DFT results

Ca3Mg5F16 (space group P2/c), ion: Mn2+ by r2SCAN+U, scaled to measurement → Mn²⁺ luminescence energy from r2SCAN+U 2.41 eV
sinhalite (MgAlBO₄) by r2SCAN+U, scaled to measurement → Mn²⁺ luminescence energy from r2SCAN+U 1.83 eV